DFT results

Formula	Symmetry	System	Functional	Remark	Result
CaGe4O9	C2	CB electrons	HSE06+SOC	-	highest power factor over relaxation time (300 K) 2.5 ×10¹⁰ W/(m K² s); highest power factor over relaxation time (600 K) 6.9 ×10¹⁰ W/(m K² s); highest power factor over relaxation time (900 K) 13 ×10¹⁰ W/(m K² s)
CdSiN2	Pna21	(100) surface	r2SCAN	on (100), C nearest to Cd, H to N	barrier to splitting gaseous CH4 in r2SCAN 0.43 eV; barrier to splitting adsorbed CH4 in r2SCAN 0.61 eV; transition-state energy for splitting CH4 in r2SCAN 0.43 eV
MgSnTeO6	P-31c	T = 600 K	r2SCAN	-	median free path (heat carriers) 34 nm; median speed (heat carriers) 3.9 km/s; median lifetime (heat carriers) 8.3 ps
Ti3PtN	Cmcm	-	r2SCAN	-	density 8.57 g/cm³; energy above competing phases 39 meV/atom; cohesive energy 6.21 eV/atom; states at Fermi level 0.65 per eV per atom
PtSi3As2	P1	-	r2SCAN	signs depend on the cell's orientation	second-harmonic coefficient (d33) -31.0 pm/V; second-harmonic coefficient (d32) 26.9 pm/V; second-harmonic coefficient (d13) -18.9 pm/V; second-harmonic coefficient (d31) 1.49 pm/V
K2Ni2(SO4)3	P2_13	-	r2SCAN+U	-	shear modulus 40.3 GPa; Young's modulus 101 GPa; Poisson ratio 0.25; density 3.36 g/cm³; hydrostatic bulk modulus 67.1 GPa; universal anisotropy index 0.03
Tl2Sn2S3	C2/c	-	r2SCAN+rVV10	without LO-TO splitting	highest zone-center phonon 289 cm-1
Pd3Zn3Al	R-3m	-	r2SCAN	-	elastic constant (C11) 223 GPa; elastic constant (C12) 107 GPa; elastic constant (C13) 83.9 GPa; elastic constant (C33) 231 GPa; elastic constant (C44) 33.5 GPa; elastic constant (C14) 29.6 GPa
Mg2MnN2	C2/m	-	r2SCAN	-	bulk over shear modulus 1.49; longitudinal sound speed 7.35 km/s; transverse sound speed 4.37 km/s; mean sound speed 4.84 km/s; Debye temperature 632 K; minimum lattice thermal conductivity 1.7 W/(m K)
InSbSe	Pm	vacant selenium site (Va_Se), Wyckoff 1b, (x, y, z) = (0.08, 0.5, 0.81)	HSE06	-	transition level above valence band (0/-1) 1.26 eV; transition level below conduction band (0/-1) 0.10 eV
Ag3Al5	Cm	-	r2SCAN	-	unscreened plasma energy of free electrons 6.48 eV; least unscreened plasma energy over polarisations 6.41 eV; lowest plasmon 13.66 eV; plasmonic quality −ε1/ε2 at 633 nm 1.0; sunlight absorbed by an opaque piece 19 %; daylight through a 10 nm film 12 %
a-Hf0.6La0.4O1.54N0.17 gate dielectric on 4H-SiC	-	-	r2SCAN with hybrid band edges	a learned potential made the glass	hole barrier 1.259 eV